At the DFT (r2SCAN) level, the (100) tetragonal RhGa3 surface [#136] (terminated by 2 Ga, with 2 Ga and Rh beneath and, on the other side, terminated by 2 Ga, with Rh beneath) shows a mean surface energy of 1.17 J/m² and a mean tensile surface stress averaged over directions of 0.7 N/m. At the r2SCAN+rVV10 level, Li2AgPbCl6 [C2/c] shows a field gradient Vzz (Pb) of -5.36 ×10²¹ V/m² and a field gradient's asymmetry (Pb) of 0.76.